Computed values

Crystal; Space group; Case; Theory; Work function [eV]
HfGeAs; P4/nmm, No. 129; (001)-oriented surface; r2SCAN; 5.13
Ta₄Zn₃; P6/mmm, No. 191; (101̄1)-oriented surface, top layer 2 Zn, then Ta; r2SCAN; 4.23
Fe3Ge2; R-3m; (01-12) surface, ending in Fe over Ge; r2SCAN; 4.61
Nb₅Ga₃; I4/mcm, No. 140; (110)-oriented surface, top layer Nb₂Ga₂, then 2 Nb; r2SCAN; 4.34